RhVAs (Pnma) (evaluated at temperature T = 600 K) was studied in r²SCAN, where its median mean free path of heat-carrying phonons equals 16 nm, its median v$_{g}$ of heat-carrying phonons equals 2.9 km/s and its κ-weighted median phonon relaxation time equals 5.0 ps.
Within r2SCAN+rVV10, RbSnSe2S (P-1) (at 300 K) is found to have a median mean free path of heat-carrying phonons of 10 nm, a median v$_{g}$ of heat-carrying phonons of 1.5 km/s and a κ-weighted median phonon relaxation time of 5.8 ps.